| Compound | Symmetry | Method | Remark | Energy of formation [eV per atom] |
|---|---|---|---|---|
| Bi<sub>2</sub>MgCoO<sub>6</sub> | P2<sub>1</sub>/c | r2SCAN+U | - | -1.6 |
| Ti<sub>8</sub>RhCu<sub>3</sub> | P4/mmm | r²SCAN | - | -0.2 |
| Sn<sub>4</sub>Cd<sub>2</sub>STe<sub>5</sub> | P3m1 | r²SCAN | - | -0.3 |
| AgBi<sub>2</sub>CuCl<sub>8</sub> | P2/c | r²SCAN | - | -0.9 |
| LaPd<sub>4</sub>Zn | F-43m | r2SCAN+D3(BJ) | - | -0.6 |
| Pb<sub>5</sub>C<sub>2</sub>Ge<sub>2</sub>Sn | R3m | optB88-vdW | - | 0.8 |
| CeMgPdSi2 | I-4m2 | r²SCAN | - | -0.8 |
| CsAgSnF<sub>6</sub> | P312 | r²SCAN | - | -2.5 |
| Zn3BeN2O | P4/mmm | HSE | doubtful: it includes the strain energy of another functional's geometry | -0.4 |
| CoPt<sub>7</sub> | Fm-3m | r²SCAN | - | -0.1 |
| K<sub>4</sub>Ge<sub>9</sub>O<sub>20</sub> | I4<sub>1</sub>/a | r²SCAN | - | -1.9 |
| Hf5Ga2C3 | R-3m | GGA-PBEsol | - | -0.9 |